Simulation summary

compound & symmetry & case & theory & calculated energy gap [eV] \\
\hline
AgGe$_{2}$As$_{3}$ & #9 & - & HSE06 hybrid DFT & 0.00 \\
BaSrCd2Bi2H2 & P21/m & 2 + 2 superlattice & M08-SO & 2.42 \\
Na$_{2}$PuHfS$_{4}$ & #10 & - & HSE06 hybrid DFT & 0.00 \\
Y2Pd & Pnma & - & DFT (PBEsol) & 0.00 \\